monoclinic MnN$_{2}$F$_{4}$ [C2/m] by r2SCAN+U+rVV10 -> bulk over shear modulus 1.75, longitudinal sound speed 3.46 km/s, transverse sound speed 1.97 km/s, mean sound speed 2.19 km/s, Debye temperature 270 K, minimum lattice thermal conductivity 0.71 W/(m K)
tetragonal Ba$_{3}$Sc$_{2}$O$_{5}$F$_{2}$ [I4/mmm] by HSE06 hybrid DFT -> computed band gap 4.23 eV